Computed values

Formula	Space group	Theory	Result
monoclinic PuBaBr4	C2/c	r²SCAN+rVV10	unit-cell volume 785.8 Å³; number of formula units Z 4
monoclinic Nb4Ti2N3	Cm	mBEEF	unit-cell volume 230.7 Å³; number of atoms in the cell 18; volume per atom 12.82 Å³
monoclinic SnInAg2Sb2	Cm	DFT (PBEsol)	unit-cell volume 275.9 Å³; number of formula units Z 2
monoclinic Sr3Ra3S5O	Cm	DFT (r2SCAN)	unit-cell volume 713.8 Å³; number of formula units Z 2
Hf2ZrO5Se	P21/c	r²SCAN+rVV10	unit-cell volume 444.6 Å³; number of atoms in the cell 36
LiNbO3-type SnMnO3	-	r²SCAN+U	unit-cell volume (hexagonal axes) 354.6 Å³; number of atoms in the cell 30
orthorhombic HfZr2N3	Immm	DFT (PBEsol)	unit-cell volume (Z = 2) 140.0 Å³
CdSiN2	P-6m2	r²SCAN+D3(BJ)	unit-cell volume (4 atoms) 50.34 Å³